Computed values

r²SCAN+rVV10 with HSE06 band edges run on cubic PbSe(100) on top of cubic CdS(110) finished: valence band offset Ev(PbSe) − Ev(CdS) = 1.51 eV
r²SCAN+rVV10 run on Tl₃BeCl₅ (space group I4/mcm) finished: ab-plane effective electron mass = 0.60 m₀, effective electron mass in the c direction = 1.0 m₀
LDA run on InAl₃P₂As₂ (space group Amm2) finished: volume = 22 Å³/atom
PET-OMat-S (machine-learned potential) run on TiB (space group Pnma) finished: lowest q = 0 optical phonon frequency ν_opt (minus sign if imaginary) = 249.9 1/cm
r2SCAN run on BaLu₂O₄ (space group Pnma) finished: vibrational free energy F_vib at T = 50 K = 50 meV per atom, vibrational free energy F_vib at T = 100 K = 48 meV per atom, vibrational free energy F_vib at T = 200 K = 35 meV per atom, vibrational free energy F_vib at T = 298 K = 13 meV per atom, vibrational free energy F_vib at T = 600 K = -93 meV per atom, vibrational free energy F_vib at T = 1000 K = -291 meV per atom
r2SCAN run on MgPd4Zn2Ga (space group P4/mmm) finished: calculated bandgap energy = 0.0 eV
r2SCAN run on Ho2Fe17C3 (space group R-3m) finished: density = 8.01 g cm⁻³, energy above the lowest-energy combination of other phases = 47 meV per atom, D(EF) = 0.52 per eV per atom
r²SCAN+rVV10 run on Ba₂S₃ (space group I4₁md) finished: per-axis rms displacement of Ba atoms from equilibrium at 298 K = 0.122 angstrom, per-axis rms displacement of S atoms from equilibrium at 298 K = 0.133 angstrom
r2SCAN run on PbNb₄O₆ (space group P4/mmm) finished: B0 = 204 GPa
SOGGA run on Sc₄PAsBiSb (space group P2/m) finished: mean density of states in a window of roughly ±0.2 eV centred on EF = 0.284 states/eV per atom
r2SCAN run on LaPt2Sn2 (space group P21/m) finished: elastic stiffness C44 = 27.8 GPa, elastic stiffness C55 = 33.9 GPa, elastic stiffness C66 = 14.8 GPa, elastic stiffness C15 = 9.6 GPa, elastic stiffness C25 = -3.4 GPa, elastic stiffness C35 = 1.2 GPa
r²SCAN+rVV10 run on SrBiAuTe3 (space group P21/m) finished: electric field gradient Vzz at Sr = 1.78 ×10²¹ V/m², EFG asymmetry parameter η at the Sr site = 0.33, modulus of the strontium nuclear quadrupole coupling e²Qq/h = 13.1 MHz, max. NQR freq. (Sr) = 2.16 MHz, electric field gradient Vzz at Bi = -12.6 ×10²¹ V/m², EFG asymmetry parameter η at the Bi site = 0.22
SOGGA run on Au4AgIn (space group C2/m) finished: mean density of states in a window of roughly ±0.2 eV centred on EF = 0.322 states/eV per atom
r2SCAN run on La₂IrAgGe₄ (space group Amm2) finished: La 5d PDOS at EF (states/eV/La atom) = 0.36, La 4f PDOS at EF (states/eV/La atom) = 0.076, Ir 5d PDOS at EF (states/eV/Ir atom) = 0.35, Ag 4d PDOS at EF (states/eV/Ag atom) = 0.070, Ge 4s PDOS at EF (states/eV/Ge atom) = 0.034, Ge 4p PDOS at EF (states/eV/Ge atom) = 0.23
PBEsol run on ZrNbTi₂Ge₂ (space group I4mm) finished: volume = 17 Å³/atom
r2SCAN run on B2 YbIn finished: interband contribution to ε2 at 0.5 eV = 59, interband contribution to ε2 at 0.75 eV = 56, interband contribution to ε2 at 1 eV = 23, interband contribution to ε2 at 1.25 eV = 21, interband contribution to ε2 at 1.5 eV = 15, interband contribution to ε2 at 2 eV = 19